GGA-PBE predicts that Zn2SeTe (R3m) has a volume of the conventional unit cell (hexagonal axes) of 318.4 Å³, a number of atoms in the cell of 12 and a volume per atom of 26.54 Å³. r²SCAN gives La3ZnO6 (Cmc21) a volume of the conventional unit cell (Z = 4) of 637.6 Å³. PET-OMat-S (machine-learned potential) gives tetragonal TiCu2Pt (P4/mmm, tetragonal) a volume of the conventional unit cell of 55.95 Å³, a number of formula units Z of 1 and a volume per atom of 13.99 Å³. r²SCAN gives TiRu4Ga3 (I4/mmm) a volume of the conventional unit cell (16 atoms) of 218.7 Å³. HSE06 gives Y4AlSiNO8 (P21/c) a volume of the conventional unit cell (60 atoms) of 805.8 Å³. r2SCAN-L gives PbCdSn2Te4 (P2/m) a volume of the conventional unit cell (Z = 1) of 256.8 Å³. r2SCAN+rVV10 gives orthorhombic Rb2Ni3Se4 (Fddd, orthorhombic) a volume of the conventional unit cell of 1727 Å³, a number of atoms in the cell of 72 and a volume per atom of 23.98 Å³. GGA-PBEsol predicts that Ga4AlSb5 (I-4) has a volume of the conventional unit cell of 573.1 Å³ and a number of formula units Z of 2.